Formula  Space group  Method  Eg of the adopted band structure in HSE06 with spin-orbit interaction [eV]
Cd2GeSiP4  I-4, #82  r2SCAN's bands fitted to HSE06's (with spin-orbit coupling)  2.08
AlIn7P8  F-43m, #216  r2SCAN's bands fitted to HSE06's (with spin-orbit coupling)  1.71